| Compound | Space group | System | Theory | Remark | Result |
|---|---|---|---|---|---|
| YBi3S4Se2 | Pm, #6 | - | HSE06+D3(BJ) | - | hole effective mass (harmonic mean over directions) 0.397 m0; Hill shear modulus 24.16 GPa; VRH Young's modulus 60.82 GPa; max. Γ phonon freq. (computed cell) 277.6 cm^-1; energy of mixing ΔE_mix (reference states: Bi2S2Se and Y2S2Se, both in space group R-3m) -0.270 meV per atom; Poisson's ratio (Voigt–Reuss–Hill average) 0.259 |
| ordered BaHf0.5Zr0.5SiO5 | P-1, #2 | - | HSE06 | doubtful | hole effective mass (harmonic mean over directions) 1.598 m0 |
| BaSc2ZnSe5 | I4/mcm, #140 | - | r²SCAN | - | hole effective mass (harmonic mean over directions) 0.557 m0 |
| Kr | Fm-3m, #225 | at p = 3 GPa | LDA | - | hole effective mass (harmonic mean over directions) 1.219 m0 |
| Cd2SnSe2S2 | Fmm2, #42 | - | r²SCAN | - | hole effective mass (harmonic mean over directions) 0.475 m0; max. Γ phonon freq. (computed cell) 337.4 cm^-1; energy of mixing ΔE_mix (reference states: Cd2SnSe4 and Cd2SnS4, both in space group I-42m) 1.014 meV per atom |
| MgHgBeS3 | Imm2, #44 | - | r²SCAN | - | hole effective mass (harmonic mean over directions) 0.541 m0 |
| BaZn2O3 | Immm | - | HLE16 | - | hole effective mass (harmonic mean over directions) 1.162 m0 |
| CuFeBr2I2 | P1, #1 | -1% (001) biaxial strain | HSE03 | - | hole effective mass (harmonic mean over directions) 2.169 m0; maximum local spin moment 3.917 μ_B |
| ordered AlAs0.6P0.2Sb0.2 | Cm, #8 | - | PBEsol | - | hole effective mass (harmonic mean over directions) 0.338 m0; Hill shear modulus 37.89 GPa; VRH Young's modulus 96.34 GPa; max. Γ phonon freq. (computed cell) 416.9 cm^-1; energy of mixing ΔE_mix (reference states: Al5As4Sb and Al5P4Sb, both in space group Imm2) 2.071 meV per atom; Poisson's ratio (Voigt–Reuss–Hill average) 0.271 |
| ordered Sn0.5Ge0.5Se0.5Te0.5 | R3m, #160 | - | PBEsol | - | hole effective mass (harmonic mean over directions) 0.184 m0 |
| Cs2SrGe2Se2S2 | C2/m, #12 | - | PBEsol | - | hole effective mass (harmonic mean over directions) 0.521 m0 |
| InAl3P2Sb2 | C2 | - | LDA | - | hole effective mass (harmonic mean over directions) 0.236 m0 |
| BeMg3S4 | P-43m | - | LDA | - | hole effective mass (harmonic mean over directions) 0.698 m0 |
| LiLuOS | P4/nmm, #129 | - | PBEsol | doubtful | hole effective mass (harmonic mean over directions) 0.662 m0 |
| ordered Hf0.25Zr0.75I2 | R3m, #160 | - | v2-sregTM | - | hole effective mass (harmonic mean over directions) 0.551 m0 |
| CuScSe2 | I-42d, #122 | - | PBEsol | doubtful | hole effective mass (harmonic mean over directions) 1.502 m0 |